With r²SCAN, we obtain for hexagonal LaB<sub>3</sub>F<sub>12</sub> (P6<sub>3</sub>/m, no. 176) an E<sub>CB2</sub> − E<sub>CB1</sub> of 0.00 eV and an energy separation between the two highest valence bands of 0.00 eV.